DFT results

[Pollmann-Büttner model on r2SCAN+rVV10, with the ions' screening] barium cadmium selenide Ba2CdSe3 (Pnma, no. 62): Eb (direct exciton, electronic + ionic screening) = 0.0316 eV, direct exciton radius including ionic screening = 19.4 Å